DFT results

Formula; Symmetry; System; Method; Remark; Result
C₄H₄N₈; P2₁/c, #14; external pressure of 1.5 GPa; HSE06+BSE; -; "ground-state direct-exciton binding energy 1.492 eV; lowest optically allowed excitonic transition energy 2.527 eV"
SbO₂F; Cc, #9; n-type carriers; r2SCAN + SOC; -; "maximum PF/τ at 300 K 2.9 ×10¹⁰ W/(m K² s); maximum PF/τ at 600 K 8.0 ×10¹⁰ W/(m K² s); maximum PF/τ at 900 K 14 ×10¹⁰ W/(m K² s)"
SrSb₃O₆; R3̄, #148; -; r²SCAN; -; "density 6.03 g/cm^3; formation energy with respect to competing phases 265 meV/atom; cohesive energy 4.26 eV atom⁻¹; N(E_F) 0.22 per eV per atom"
PtCu₃; P6₃/mmc, #194; -; r²SCAN; -; "density 12.77 g/cm^3; mean nearest-neighbour distance 2.576 angstrom; lattice parameter a 5.223 angstrom; c-axis lattice parameter 4.245 angstrom; minimum nearest-neighbour distance for Pt 2.612 angstrom"
Sr2LaAlO5; P21/c; -; HSE06; -; net magnetization 0.00 μB per atom
La4BiS7; P-4m2; at 3 GPa; r²SCAN; -; volume change -3.789 %
BiCuW2O8; P-1; Mg on Cu's site, in the growth that favours it most; r2SCAN with HSE06 band edges; further charges may be stable; formation energy with the Fermi level at midgap 0.97 eV
Sr3TaO6; P21/c; -; r²SCAN; -; "rigidity modulus 45.8 GPa; Young's modulus 120 GPa; ν 0.31; density 5.88 g/cm^3; B 105 GPa; universal anisotropy index (5G_V/G_R + K_V/K_R − 6) 0.36"
EuIBr; Pnma, #62; at a temperature of 300 K; r2SCAN+rVV10; -; "cubic anharmonic force as a percentage of the harmonic force at classical thermal displacements 20; percentage contribution of four-phonon processes to the scattering of heat-carrying phonons 12; percentage of lattice thermal conductivity from wave-like tunnelling 15"
K4Ce3ScS8; R-3m; -; r2SCAN+rVV10; -; ΔE_f -2.10 eV atom⁻¹
linarite (PbCu(SO₄)(OH)₂); -; -; r2SCAN+rVV10; without LO-TO splitting; maximum zone-center phonon frequency (no LO-TO splitting) 3567 1/cm
HfMn₂Al₅; I4/mmm, #139; -; r²SCAN; -; net magnetization 0.70 μB per atom
Y₄Ir₃Ga; Pmm2, #25; -; r²SCAN; -; "Bader partial charge averaged over Y sites 1.65 e; Bader partial charge averaged over Ir sites -1.91 e; Bader partial charge averaged over Ga sites -0.88 e"
PdZn2Al; P63/mmc; -; r²SCAN; -; "absorptive part of the interband relative permittivity at 3 eV 18; absorptive part of the interband relative permittivity at 5 eV 5.2"
TbNpPo₄; Imm2, #44; -; r2SCAN+rVV10; -; "terbium 5d density of states at the Fermi energy per eV per terbium atom 0.15; neptunium 6d density of states at the Fermi energy per eV per neptunium atom 0.19; neptunium 5f density of states at the Fermi energy per eV per neptunium atom 0.49; polonium 6p density of states at the Fermi energy per eV per polonium atom 0.33"
CdBeSe₂; Pmn2₁, #31; -; r²SCAN; signs depend on the cell's orientation; "second-order NLO tensor element d32 17.5 pm/V; second-order NLO tensor element d31 -10.7 pm/V; second-order NLO tensor element d33 2.57 pm/V"